First-principles data

With r2SCAN+U and HSE06, we obtain for NiO8V3 (P1) an ωLO,max of 1049 cm^-1.
Calculations on Ag5F2S4V (Amm2) with r2SCAN yield an ωLO,max of 478 cm^-1.
With r2SCAN, we obtain for Nb2TeO8 (C2/m) an ωLO,max of 952 cm^-1.
Calculations on zircon-type erbium orthovanadate with r2SCAN yield an ωLO,max of 974 cm^-1.
With r2SCAN+U and HSE06, we obtain for Mn2TiO6 (P-31m) an ωLO,max of 797 cm^-1.
Calculations on BaCa2F6 (C2/m) with r2SCAN yield an ωLO,max of 476 cm^-1.
With r2SCAN and PBEsol+U, we obtain for Cu3Mo2O9 (P-1) an ωLO,max of 984 cm^-1.
Calculations on C10H12O14Y2 (P-1) with r2SCAN and r2SCAN+rVV10 yield an ωLO,max of 3505 cm^-1.
Calculations on F5FeY (C2/c) with r2SCAN+U and HSE06 yield an ωLO,max of 630 cm^-1.
Calculations on Li2BeSiO4 (C2221) with r2SCAN yield an ωLO,max of 1079 cm^-1.
Calculations on CoNiO6Y2 (P2_1/c) with r2SCAN+U and HSE06 yield an ωLO,max of 672 cm^-1.
Calculations on Ag2O4Y (C2/c) with r2SCAN and HSE06 yield an ωLO,max of 621 cm^-1.
Calculations on IrO4Sr (C2/c) with PBEsol+U yield an ωLO,max of 731 cm^-1.
With r2SCAN, we obtain for Co4Se8Sn (F-43m) an ωLO,max of 281 cm^-1.
With r2SCAN, we obtain for As2CaGa2O7 (R32) an ωLO,max of 979 cm^-1.
Calculations on CuZnPtO4 (Imma) with r2SCAN and HSE06 yield an ωLO,max of 668 cm^-1.
With r2SCAN, we obtain for B-type terbium sesquioxide an ωLO,max of 626 cm^-1.
With r2SCAN, we obtain for Bi4HfNi4Zr2 (I-42m) an ωLO,max of 236 cm^-1.
With r2SCAN+U and HSE06, we obtain for BiCo2F9 (C2) an ωLO,max of 647 cm^-1.
With r2SCAN, we obtain for Ca5ZnO6 (C2/m) an ωLO,max of 575 cm^-1.
With r2SCAN, we obtain for AgMoNaO4 (Pnma) an ωLO,max of 904 cm^-1.
Calculations on beryllium selenide (P4_2/mnm) with r2SCAN yield an ωLO,max of 610 cm^-1.
With r2SCAN, we obtain for Li2PdP2O7 (Imma) an ωLO,max of 1236 cm^-1.
With r2SCAN and r2SCAN+rVV10, we obtain for Ag2AlGaTe4 (I-4) an ωLO,max of 316 cm^-1.